Simulation summary

HSE06+D3(BJ) gives rock-salt ZnSe (remark: doubtful: it includes the strain energy of another functional's geometry) an energy relative to the R-3m structure of 81.69 meV/atom.